Calculated properties

[a search for hops corrected in HSE06 (with a learned potential, which alone relaxed some or all structures)] TiFe₂O₅ (space group C2/c, monoclinic) (remark: here with no correction for the supercell's size): HSE06 migration barrier of interstitial Cu along the lowest-energy path = 0.335 eV